[GGA-PBEsol] ScMnNi4 (F-43m, cubic): total magnetic moment = 5.27 μB per formula unit
[PBEsol+SOC] Mn4Al3Ge (P4/mmm, tetragonal) (remark: another spin order may be lower): total magnetic moment = 6.21 μB per formula unit
[r²SCAN] Mg2Zr6N9 (Cmc2_1, orthorhombic): total magnetic moment = 0.00 μB per formula unit
[r²SCAN] yttrium molybdate (Y2Mo3O12) (C2/c, monoclinic): total magnetic moment = 0.00 μB per formula unit
[r²SCAN+rVV10] CaZnSb2 (P4/nmm): total magnetic moment = 0.00 μB per formula unit
[HSE06] CrV2S4 (P-1, triclinic): total magnetic moment = 0.00 μB per formula unit
[GGA-PBEsol] Co4CuIn (F-43m) (remark: another spin order may be lower): total magnetic moment = 6.27 μB per formula unit
[r²SCAN+rVV10] Rb4Hg3Sn3F18 (P-3): total magnetic moment = 0.00 μB per formula unit